Mg at the Zn position complexed with Al at the Ga position in indium gallium zinc oxide InGaZnO4 [#10] (atomically ordered alloy) was studied in HSE, where its complex binding energy (energy released on pairing) for p-type limit, EF = Ev equals 0.01 eV, its complex binding energy (energy released on pairing) for EF = Ev + Eg/2 equals 0.01 eV, its complex binding energy (energy released on pairing) for n-type limit, EF = Ec equals 0.01 eV and its complex binding energy (energy released on pairing) for neutral defects equals 0.01 eV. the rubidium uranium tin sulfide Rb2USnS4 [#10] was studied in r2SCAN+rVV10, where its electron effective mass mn* (density of states) equals 5.3 m_0, its conduction-band effective DOS at 300 K equals 3.1e+20 cm⁻³, its energy separation to the next conduction band of the same spin equals 0.05 eV, its effective mass of holes equals 2.3 m_0, its valence-band density-of-states effective mass equals 5.1 m_0 and its NV (300 K) equals 2.9e+20 cm⁻³. Mg6Ag5In intermetallic [#71] was studied in r²SCAN, where its G equals 27.5 GPa, its E equals 72.4 GPa, its Poisson ratio equals 0.32, its crystallographic density Dx equals 5.93 g/cc, its bulk modulus under hydrostatic loading equals 66.1 GPa and its universal anisotropy equals 5.0. Sc6NiRh2 intermetallic [#69] was studied in r²SCAN, where its atomic volume equals 19 Å^3/atom. Within HSE, the yttrium platinum phosphide YPt3P [#107] is found to have a formation energy per atom of -1.2 eV per atom. WAl2 intermetallic [#63] was studied in GGA-PBEsol, where its N(E) within ~0.2 eV of EF equals 0.270 states/eV per atom and its Drude plasma energy ħω_p averaged over directions equals 2.302 eV. the cesium titanium oxide Cs2Ti6O13 [#12] was studied in HSE, where its calculated Eg equals 4.2 eV. Within HSE06 + spin-orbit coupling, mobile electrons in TeSe2 [#166] is found to have a Seebeck coefficient at 900 K and a carrier concentration of 1e+18 cm⁻³ of -44 μV K⁻¹, a Seebeck coefficient at 900 K and a carrier concentration of 1e+19 cm⁻³ of -109 μV K⁻¹ and a Seebeck coefficient at 900 K and a carrier concentration of 1e+20 cm⁻³ of -128 μV K⁻¹. the strontium cobalt nitride Sr3CoN3 [#176] was studied in r²SCAN, where its nearest-neighbour bond length d(Co–N) equals 1.82 Å and its nearest-neighbour bond length d(Sr–N) equals 2.57 Å. Pt2Cu3Au3 [P2/m] was studied in AM05+SOC, where its N(E) within ~0.2 eV of EF equals 0.423 states/eV per atom. the strontium copper zinc phosphide Sr2CuZn2P3 [#194] (300 K) was studied in r²SCAN, where its median free path of the heat carriers equals 40 nm, its median group speed of heat-conducting phonon modes equals 2.7 km s⁻¹ and its median lifetime of heat-carrying phonons equals 14 ps. Within HSE, the cobalt manganese titanium oxide Co3Mn3Ti2O16 [#8] is found to have a largest absolute integrated magnetization in any Mn atomic sphere of 2.63 μB, a largest absolute integrated magnetization in any Co atomic sphere of 1.00 μB and a largest absolute integrated magnetization in any O atomic sphere of 0.12 μB. Within r2SCAN+U, CsRb2CrF6 [P-1] is found to have a me* at 2° from [1−1−1] of 4.8 m_0, a me* at 19° from [01−1] of 8.1 m_0 and an electron effective mass along a direction 18° from [100] of 11 m_0. the C14 YMg2(0001) surface was studied in r²SCAN, where its specific surface energy equals 1.0 J m⁻². KAuO2 [Pmmm] was studied in r2SCAN shifted to the HSE06 gap, where its long-wavelength refractive index equals 2.05, its high-frequency relative permittivity equals 4.22, its 589 nm refractive index equals 2.12, its long-wavelength birefringence equals 0.528, its birefringence value (Δn) at λ = 589 nm equals 0.593 and its Abbe number Vd equals 22. A (010)-oriented surface of hafnium vanadium oxide HfVO4 [#12] (top layer HfVO4, then HfVO4) was studied in r2SCAN+U, where its specific surface energy equals 1.1 J m⁻².